DFT results

Ta2Sn (I4/mmm)
functional: DFT (LDA)
unit cell volume: 109.0 Å³
number of atoms in the cell: 6

chalcopyrite ZnGeAs2
functional: PET-OMAD-S+D3(BJ) (machine-learned potential)
unit cell volume: 347.5 Å³
number of formula units Z: 4

Sr2CdO3 (Immm, no. 71)
functional: hybrid DFT (HSE06)
unit cell volume: 187.5 Å³
number of atoms in the cell: 12

YbOBr (P4/nmm, no. 129)
functional: r2SCAN+D3(BJ)
unit cell volume: 117.0 Å³
number of formula units Z: 2
volume per atom: 19.50 Å³